Compound & Case & Functional & Remark & Result \\
\hline
Au (001) on a β-NaFeO2-structured MgSiN2 (100) substrate & - & r2SCAN+rVV10 with HSE06 band edges & - & electron barrier 3.65 eV \\
cubic Ir (111)/trigonal SrMg2Sb2 (0001) & - & r2SCAN+rVV10 with HSE06 band edges & this method failed a lab check: a barrier's change between two metals on one substrate & electron barrier 0.269 eV; hole barrier 1.03 eV \\
VNi2Ga on a 3C-SiC (001) substrate & - & r2SCAN with HSE06 band edges & this method failed its lab check & electron barrier 0.63 eV; hole barrier 1.59 eV \\
single-layer MoS2 with a Zr0.9Si0.1O1.22N0.52 overlayer & - & r2SCAN with hybrid band edges & a learned potential made the glass; this method failed its lab check & electron barrier 1.735 eV; hole barrier 0.237 eV \\
4H-SiC with a P2Ti2O9 overlayer & - & r2SCAN with hybrid band edges & a learned potential made the glass; this method failed a lab check: barrier for electrons & electron barrier 0.989 eV \\
orthorhombic Ru5Si3 (010)/rhombohedral InF3 (10-14) & - & r2SCAN+rVV10 with HSE06 band edges & this method failed a lab check: a barrier's change between two metals on one substrate & electron barrier 0.527 eV; hole barrier 5.91 eV \\
V3Ge on Ge(001) & - & r2SCAN with HSE06 band edges & - & electron barrier 0.578 eV; hole barrier 0.0748 eV \\
bcc Ta (110)/tetragonal PdS (110) & - & r2SCAN+rVV10 with HSE06 band edges & this method failed a lab check: a barrier's change between two metals on one substrate & electron barrier -0.0958 eV; hole barrier 0.977 eV \\
Sb in place of Si at the interface of Al(001) on Si(001) & 1.69×10¹⁴ per cm² & DFT-r2SCAN & a lone dopant may differ; an idealized interface; this method failed its lab check & electron barrier 0.48 eV; hole barrier 0.30 eV \\
C49-TiSi2 on Si(111), with segregated H & - & r2SCAN with HSE06 band edges & this method failed its lab check & electron barrier 0.48 eV; hole barrier 0.64 eV \\
Au (111) on a Sr-terminated orthorhombic perovskite-structured SrSnO3 (010) substrate & - & r2SCAN+rVV10 with HSE06 band edges & - & electron barrier 1.68 eV \\
Rh (111) on a K2NiF4-structured Sr2TiO4 (001) substrate & - & r2SCAN+rVV10 with HSE06 band edges & - & electron barrier 1.10 eV \\
L10 NbIr (110)/tetragonal Sr2TiO4 (001) & - & r2SCAN+rVV10 with HSE06 band edges & this method failed a lab check: a barrier's change between two metals on one substrate & electron barrier -0.0852 eV; hole barrier 3.62 eV \\
single-layer WSi2N4/Sb (0001) & - & r2SCAN+rVV10 with HSE06 band edges & this method failed a lab check: a barrier's change between two contacts, against spectra & electron barrier 1.23 eV; hole barrier 1.46 eV \\
TaCr2 on 6H-SiC(0001) & - & r2SCAN with HSE06 band edges & this method failed its lab check & electron barrier 0.94 eV; hole barrier 1.97 eV \\
Li(110) on AlN(10−10) (wurtzite structure) & - & r2SCAN+rVV10 with HSE06 band edges & - & electron barrier 2.55 eV \\
fcc Pd (111)/SnSe (100) [Pnma] & - & r2SCAN+rVV10 with HSE06 band edges & this method failed a lab check: a barrier's change between two metals on one substrate & electron barrier 0.274 eV; hole barrier 0.708 eV \\
Fm-3m Cu(111) on P-3m1 BaMg2Bi2(0001) & - & r2SCAN+rVV10 with HSE06 band edges & this method failed a lab check: a barrier's change between two metals on one substrate & electron barrier 0.195 eV \\
orthorhombic Co2Si (101)/α-Zn2SiO4 (21-31) & - & r2SCAN+rVV10 with HSE06 band edges & this method failed a lab check: a barrier's change between two metals on one substrate & electron barrier 1.36 eV; hole barrier 3.49 eV \\
hexagonal PtSn (10-10)/orthorhombic BaTiO3 (010) & - & r2SCAN+rVV10 with HSE06 band edges & this method failed a lab check: a barrier's change between two metals on one substrate & electron barrier 0.14 eV; hole barrier 3.37 eV \\
PtGe2 on a SiGe (001) substrate & - & r2SCAN with HSE06 band edges & - & electron barrier 0.87 eV; hole barrier 0.17 eV \\
TaSi2 on c-BN(001) & - & r2SCAN with HSE06 band edges & this method failed its lab check & electron barrier 2.67 eV; hole barrier 3.12 eV \\
hexagonal Zn (0001)/orthorhombic YCuS2 (001) & - & r2SCAN+rVV10 with HSE06 band edges & this method failed a lab check: a barrier's change between two metals on one substrate & electron barrier 0.71 eV; hole barrier 1.94 eV \\
Im-3m Ta(110) on Pm-3m SrTiO3(100) & - & r2SCAN+rVV10 with HSE06 band edges & this method failed a lab check: a barrier's change between two metals on one substrate & electron barrier 0.175 eV; hole barrier 3.16 eV \\